Task: estimate the r2SCAN result for the F 1s level in stronadelphite (Sr5(PO4)3F) (reference: LiF, in space group 225).
Answer: core-level ΔE_b 0.79 eV, initial-state BE shift 1.62 eV and final-state contribution to the CLS -0.83 eV

Task: estimate the r2SCAN result for the F 1s level in barium palladium fluoride BaPdF4 (#140) (reference: LiF, in space group 225).
Answer: core-level ΔE_b 1.83 eV, initial-state BE shift 3.21 eV and final-state contribution to the CLS -1.38 eV

Task: estimate the r2SCAN result for the F 1s level in Ag3SbBr2F6 (#12) (reference: LiF, in space group 225).
Answer: core-level ΔE_b 2.83 eV, initial-state BE shift 4.24 eV and final-state contribution to the CLS -1.41 eV

Task: estimate the r2SCAN result for the F 1s level in AgSb2F12 (#2) (reference: LiF, in space group 225).
Answer: core-level ΔE_b 0.61 eV, initial-state BE shift 1.74 eV and final-state contribution to the CLS -1.13 eV